Simulation summary

Calculations on Cd4As2I3 (#205) with HSE06, corrected for spin-orbit coupling yield a calculated electronic band gap of 2.02 eV.
With HSE, we obtain for NaCaP (#216) a calculated electronic band gap of 2.58 eV.